{"compound": "LaB2C", "space_group": "R-3m", "method": "r2SCAN meta-GGA", "mean net atomic charge of La from Bader analysis [e]": 1.64, "mean net atomic charge of B from Bader analysis [e]": 0.38, "mean net atomic charge of C from Bader analysis [e]": -2.40}
{"compound": "B2 HoRh(100)/cubic CaO(100) junction", "method": "r²SCAN+rVV10", "shortest nearest-neighbor distance across the interface [Å]": 2.16, "dipole potential step across the interface [eV]": 2.05}
{"compound": "epsilon-indium sulfide", "system": "Cu_In, 1 in every 12 substituted", "method": "r2SCAN meta-GGA", "cell parameter a [Å]": 6.556, "c [Å]": 17.61, "mean dopant-site bond length (CN = 6) [Å]": 2.474, "ΔV_atom/V_atom [%]": -2.040}
{"compound": "zinc silicate-V", "space_group": "Imma, orthorhombic", "method": "r2SCAN meta-GGA", "stiffness matrix element C11 [GPa]": 341, "stiffness matrix element C12 [GPa]": 120, "stiffness matrix element C13 [GPa]": 150, "stiffness matrix element C22 [GPa]": 346, "stiffness matrix element C23 [GPa]": 137, "stiffness matrix element C33 [GPa]": 227}